{"formula": "LiGeTaO5", "sg": "#14", "xc": "r2SCAN meta-GGA", "frequency ω of the strongest infrared-active mode [cm⁻¹]": 714, "integrated intensity of the strongest infrared absorption band [km/mol]": 1440, "total integrated IR intensity [km/mol]": 9199, "maximum polar-mode LO frequency ωLO [cm⁻¹]": 971}
{"formula": "LaNi2RhGa4", "sg": "#166", "xc": "r2SCAN meta-GGA", "shear modulus [GPa]": 52.9, "elastic modulus (E) [GPa]": 137, "Poisson ratio": 0.30, "mass density [g/cm³]": 7.97, "bulk modulus B [GPa]": 110, "Ranganathan–Ostoja-Starzewski anisotropy index": 1.5}
{"formula": "Ba5In", "sg": "C2/m", "xc": "r2SCAN meta-GGA", "Drude plasma frequency [eV]": 1.56, "root-mean-square Fermi velocity [×10⁵ m/s]": 2.40, "ρ0λ product [×10⁻¹⁶ Ω m²]": 52.5, "lowest plasma frequency ωp [eV]": 1.03, "maximum Drude plasma frequency [eV]": 2.12, "ρ × λ (best axis) [×10⁻¹⁶ Ω m²]": 31.9}
{"formula": "IrPS", "sg": "P213", "xc": "HSE06 hybrid DFT", "calculated minimum vertical band gap [eV]": 3.460}
{"formula": "Sr6TiO8", "sg": "#225", "xc": "HSE06 hybrid DFT", "calculated Eg [eV]": 4.75}
{"formula": "YTa(PO4)2(SO4)", "sg": "Cc", "xc": "HSE06 hybrid DFT", "optical dielectric constant": 2.64, "refractive index n": 1.62, "birefringence magnitude": 0.022, "electronic zero-frequency reflectivity R(0)": 0.057, "clamped-ion polarisability [Å³ per formula unit]": 22.1}
{"formula": "Ru3Al2Si", "sg": "#65", "case": "(100)-plane biaxial strain: +3%", "xc": "PBEsol+DMFT", "maximum dynamically screened moment of a d shell in the paramagnetic state [μB]": 0.107, "maximum short-time (τ = 0) d-shell moment [μB]": 1.421, "mass enhancement m*/m": 1.160}
{"formula": "Ca5Al2Ge2N8", "sg": "#60", "xc": "r2SCAN meta-GGA", "single-crystal elastic constant C11 [GPa]": 227, "single-crystal elastic constant C12 [GPa]": 89.4, "single-crystal elastic constant C13 [GPa]": 61.0, "single-crystal elastic constant C22 [GPa]": 245, "single-crystal elastic constant C23 [GPa]": 69.4, "single-crystal elastic constant C33 [GPa]": 240}
{"formula": "Sr3RhCu3", "sg": "#12", "xc": "r2SCAN meta-GGA", "avg. Bader vol. (Sr) [Å^3]": 22.0, "avg. Bader vol. (Rh) [Å^3]": 27.8, "avg. Bader vol. (Cu) [Å^3]": 27.1}
{"formula": "YAgSeS", "sg": "#4", "xc": "r2SCAN meta-GGA", "valence-band separation Ev1 − Ev2 [eV]": 0.47}
{"formula": "Ba3SiS4O", "sg": "#160", "xc": "MACE-MPA-0 (machine-learned potential)", "G_Hill [GPa]": 11.55, "aggregate Young's modulus Y (VRH) [GPa]": 31.80, "C11 [GPa]": 76.40, "C12 [GPa]": 44.47, "C13 [GPa]": 25.66, "C33 [GPa]": 54.42}
{"formula": "BaSrPd2Ga2", "sg": "#164", "xc": "DFT (PBEsol)", "calculated Eg [eV]": 0.00}
{"formula": "LiCdCoF6", "sg": "C2/c", "xc": "r2SCAN+U and HSE06", "remark": "has imaginary modes", "optical dielectric constant": 2.48, "refractive index n": 1.57, "birefringence magnitude": 0.017, "electronic zero-frequency reflectivity R(0)": 0.050, "clamped-ion polarisability [Å³ per formula unit]": 8.41, "maximum polar-mode LO frequency ωLO [cm⁻¹]": 607}
{"formula": "Li3NpS4", "sg": "#13", "xc": "r2SCAN meta-GGA", "mean Bader effective charge QB of Li [e]": 0.91, "mean Bader effective charge QB of Np [e]": 2.01, "mean Bader effective charge QB of S [e]": -1.18}
{"formula": "(011)-oriented Ca2ReC2 surface", "sg": "#62", "xc": "DFT (PBEsol)", "electron work function [eV]": 1.82}
{"formula": "MgRh3Ir2", "sg": "#12", "xc": "r2SCAN meta-GGA", "imaginary part of the interband dielectric function at 3 eV": 16, "imaginary part of the interband dielectric function at 5 eV": 5.9}
{"formula": "tetragonal AlGaAs2(001) [zincblende (100)]/tetragonal Ba3In2O6(001) interface", "xc": "r2SCAN+rVV10 with HSE06 band edges", "valence band lineup (AlGaAs2 measured from Ba3In2O6) [eV]": 1.93, "conduction band lineup (AlGaAs2 measured from Ba3In2O6) [eV]": 1.56}
{"formula": "Zn8Al", "sg": "#139", "xc": "r2SCAN meta-GGA", "perceptual lightness L*": 95, "CIELAB red-green coordinate a*": 3, "CIELAB b* (+ yellow, − blue)": 11, "C*": 11}
{"formula": "ordered Hf0.125Ti0.875N", "sg": "#225", "case": "temp. 300 K", "xc": "r2SCAN meta-GGA", "cubic force at classical thermal amplitudes (% of harmonic)": 14, "4ph percentage of the scattering rate of heat-carrying modes": 11}
{"formula": "InGa2Te3", "sg": "#12", "case": "vacancy on the Te sublattice", "xc": "r2SCAN+rVV10, against HSE06's band edges", "defect acceptor level above the valence band edge [eV]": 1.05, "trap depth of the deepest defect level, relative to the nearest band edge [eV]": 0.57}
{"formula": "YOs2Si2", "sg": "#139", "xc": "r2SCAN meta-GGA", "σ_abs/V for a small spherical nanoparticle in water at λ = 400–700 nm [μm²/μm³]": 18, "σ_abs/V for a small spherical nanoparticle in water at λ = 700–1350 nm [μm²/μm³]": 8.8}
{"formula": "AuSc4Se2S", "sg": "#10", "xc": "r2SCAN meta-GGA", "avg. Bader vol. (Au) [Å^3]": 31.8, "avg. Bader vol. (Sc) [Å^3]": 11.2, "avg. Bader vol. (Se) [Å^3]": 29.3, "avg. Bader vol. (S) [Å^3]": 26.2}
{"formula": "TlTbS2", "sg": "#166", "xc": "r2SCAN+rVV10 shifted to the HSE06 gap", "refractive index n (λ → ∞)": 2.58, "optical dielectric constant": 6.68, "refractive index n (λ = 589 nm)": 2.76, "birefringence in the long-wavelength limit": 0.072, "birefringence Δn at 589 nm": 0.090, "direct absorption edge (α = 1 μm⁻¹) [eV]": 3.21}
{"formula": "Ba3Sb2O6", "sg": "#2", "case": "free holes", "xc": "HSE06 + SOC", "remark": "The holes are so heavy that they may hop rather than move in bands, which the calculation assumes", "S at carrier concentration 1e+18 cm⁻³ and T = 300 K [μV K⁻¹]": 648, "S at carrier concentration 1e+19 cm⁻³ and T = 300 K [μV K⁻¹]": 450, "S at carrier concentration 1e+20 cm⁻³ and T = 300 K [μV K⁻¹]": 254, "S at carrier concentration 1e+21 cm⁻³ and T = 300 K [μV K⁻¹]": 61}
{"formula": "tetragonal PdHg(101)/monoclinic zirconium molybdate (20-1) stack", "xc": "r2SCAN+rVV10", "minimum interfacial distance [Å]": 2.25, "interface dipole Δ [eV]": -0.75}
{"formula": "La3BO3N2", "sg": "#62", "case": "free holes", "xc": "HSE06 + SOC", "S at carrier concentration 1e+18 cm⁻³ and T = 300 K [μV K⁻¹]": 549, "S at carrier concentration 1e+19 cm⁻³ and T = 300 K [μV K⁻¹]": 352, "S at carrier concentration 1e+20 cm⁻³ and T = 300 K [μV K⁻¹]": 171, "S at carrier concentration 1e+21 cm⁻³ and T = 300 K [μV K⁻¹]": 51}
{"formula": "MnPd5Bi", "sg": "#123", "case": "magnetic ordering: UUD", "xc": "r2SCAN meta-GGA", "maximum local spin moment [μB]": 4.230}
{"formula": "BaGeIrO6", "sg": "#149", "xc": "r2SCAN meta-GGA", "remark": "the magnetic order is undecided", "site magnetic moment (max.) [μB]": 1.08, "μ0M [T]": 0.00}
{"formula": "MgZn2Te3", "sg": "#144", "xc": "HSE06 hybrid DFT", "calculated smallest direct gap [eV]": 2.55, "calculated band gap with SOC [eV]": 2.25}
{"formula": "Ba2GaSn3", "sg": "#8", "xc": "r2SCAN meta-GGA", "Re εr at 633 nm wavelength": 9.3, "ε2 at 633 nm": 16}
{"formula": "Cr3Si-type Mo3Sn", "xc": "r2SCAN meta-GGA", "first moment of the normalized molybdenum partial phonon density of states [cm⁻¹]": 183, "first moment of the normalized tin partial phonon density of states [cm⁻¹]": 173}
{"formula": "Fe2Co", "sg": "C2/m", "xc": "r2SCAN meta-GGA", "avg. Bader vol. (Fe) [Å^3]": 11.3, "avg. Bader vol. (Co) [Å^3]": 11.8}